Calculations on CdGaMgTi (Pmmm, orthorhombic) with MACE-MPA-0 (machine-learned potential) yield a cell volume (4 atoms) of 71.98 Å³.
Calculations on IrInP (F-43m) with TPSS yield a cell volume V (Z = 4) of 226.1 Å³.
With DFT-PBEsol, we obtain for AgAu (P-6m2, hexagonal) a unit cell volume of 41.44 Å³ and a number of atoms in the cell of 2.
Calculations on InIr4Zr (F-43m, cubic) with DFT (LDA) yield a unit cell volume (24 atoms) of 387.9 Å³ and a volume per atom of 16.16 Å³.
With AM05, we obtain for SrCd2As2 (P-3m1) a unit cell volume (5 atoms) of 126.5 Å³.
Calculations on Al6CuNi2Rh3 (C2/m, monoclinic) with DFT (r2SCAN) yield a unit cell volume of 306.8 Å³ and a number of formula units Z of 2.
With DFT-PBEsol, we obtain for RbLuIn2I6 (R3) a cell volume V (hexagonal axes, Z = 3) of 1349 Å³.
Calculations on TaVSe5 (Cmmm) with DFT (r2SCAN) yield a cell volume V (Z = 4) of 1033 Å³.
Calculations on Ti2PdNiZn2In2 (P-4m2) with r²SCAN+rVV10 yield a cell volume of 124.2 Å³ and a number of atoms in the cell of 8.
With PBE+D3(BJ), we obtain for AsCl5 (P2_1/c, monoclinic) (remark: doubtful) a unit cell volume of 714.5 Å³ and a number of atoms in the cell of 24.
With PET-MAD-S 1.6 (machine-learned potential), we obtain for Ga2InMg3Pd2Ru (Amm2, orthorhombic) a unit-cell volume (Z = 2) of 302.4 Å³ and a volume per atom of 16.80 Å³.
Calculations on O2Sn3 (P2, monoclinic) with r²SCAN+rVV10 yield a conventional cell volume (Z = 16) of 1713 Å³.